First-principles data

Task: estimate the PET-MAD-S 1.6 (machine-learned potential) result for PdPtB (#43).
Answer: volume of the unit cell (Z = 16) 622.8 Å³ and volume per atom 12.98 Å³

Task: estimate the DFT (r2SCAN) result for TlPbLaSe₆ (#97).
Answer: cell volume V (Z = 4) 997.9 Å³ and volume per atom 27.72 Å³